Formula & Symmetry & Case & Method & Mobility of electrons in the photodiode [cm²/(V s)] & Mobility of holes in the photodiode [cm²/(V s)] \\
\hline
YCdSnSbO$_7$ & Imma & wavelength: 248, thickness: 2000, diameter: 50, bias: 3, gap: HSE06, bands: semilocal & AMSET (on r2SCAN's bands) & 86.1 & 2.7 \\